Within r2SCAN+rVV10, AlPO4 (space group I-4) is found to have a formation energy of -2.9 eV per atom. When AlPO4 (hexagonal, P3121) is measured, the formation enthalpy is -2.995 eV/atom (298.15 K).
Within DFT (r2SCAN), PtPd2In (space group P4/mmm) is found to have a formation energy of -0.5 eV per atom.
CaCuIn5 (space group P4/mmm) was studied in DFT (r2SCAN), where its formation energy equals -0.3 eV per atom.
Within rev-vdW-DF2, SbSeBr (space group P63mc) is found to have a formation energy of -0.5 eV per atom.
CaV2PdO8 (space group P-3) was studied in r2SCAN+D3(BJ)-ATM, where its formation energy equals -2.1 eV per atom.
Within mBEEF, MgPb2S2Se (space group Immm) is found to have a formation energy of -0.8 eV per atom.
Within r2SCAN+rVV10, LiInSn2Br6 (space group R3) is found to have a formation energy of -0.9 eV per atom.
Within r2SCAN+rVV10, BiIn2SnTe4 (space group P2/m) is found to have a formation energy of -0.3 eV per atom.
Within r2SCAN+rVV10, AgAu5Se3 (space group C2/m) is found to have a formation energy of -0.1 eV per atom.
Within RPA@r2SCAN, B4AsP3 (space group Cm) is found to have a formation energy of -0.4 eV per atom.
ZrTi2Si3 (space group I4/mmm) was studied in SevenNet-l3i5 (machine-learned potential), where its formation energy equals -0.4 eV per atom.
Within MACE-MPA-0 (machine-learned potential), Nb2Re7 (space group P-3m1) is found to have a formation energy of 0.1 eV per atom.
Ca2Ni6P5 (space group Pmmn) was studied in DFT (r2SCAN), where its formation energy equals -0.7 eV per atom.
Nb6PtAl (space group Pm-3) was studied in PET-MAD-S 1.6 (machine-learned potential), where its formation energy equals -0.3 eV per atom.
Within PET-OMat-S (machine-learned potential), TiTaNiAu (space group P4mm) is found to have a formation energy of -0.3 eV per atom.
Within DFT (PBEsol), Cs2KLa3Te6 (space group C2/m) is found to have a formation energy of -1.5 eV per atom.
SrAg6Sn6 (space group Immm) was studied in DFT (r2SCAN), where its formation energy equals -0.1 eV per atom.
CaLa5Se8 (space group I-4) was studied in DFT (r2SCAN), where its formation energy equals -2.3 eV per atom.
C22H10F8 (space group P21/c) was studied in r2SCAN+rVV10, where its formation energy equals -0.4 eV per atom.
Within r2SCAN+rVV10, C11H12N4O7S (space group P1) is found to have a formation energy of -0.2 eV per atom.
Within r2SCAN+rVV10, C7H10O5 (space group P21) is found to have a formation energy of -0.5 eV per atom.
InGa3PAs3 (space group R3m) was studied in DFT (PBEsol), where its formation energy equals -0.3 eV per atom.
Within r2SCAN+rVV10, Ba3TbInS6 (space group R-3c) is found to have a formation energy of -2.1 eV per atom.
Nb2MoO8 (space group Cmm2) was studied in DFT (r2SCAN), where its formation energy equals -2.6 eV per atom.
La(CN2)Br (space group P21/m) was studied in DFT (r2SCAN), where its formation energy equals -1.3 eV per atom.
Ca3Si (space group Pnma) was studied in DFT (r2SCAN), where its formation energy equals -0.3 eV per atom.
Y2WCoSi2C (space group Cm) was studied in DFT (r2SCAN), where its formation energy equals -0.6 eV per atom.
Zr3Cu2 (space group I4/mmm) was studied in DFT (r2SCAN), where its formation energy equals -0.1 eV per atom.
La2YLuO6 (space group R3) was studied in OFR2, where its formation energy equals -3.6 eV per atom.
Within PET-MAD-S 1.6 (machine-learned potential), Nb3SnC (space group Cmcm) is found to have a formation energy of -0.5 eV per atom.
La2Ir3AuSb4 (space group P-4m2) was studied in DFT (r2SCAN), where its formation energy equals -0.7 eV per atom.
Within DFT (r2SCAN), Zr3ZnAl (space group Cmcm) is found to have a formation energy of -0.3 eV per atom.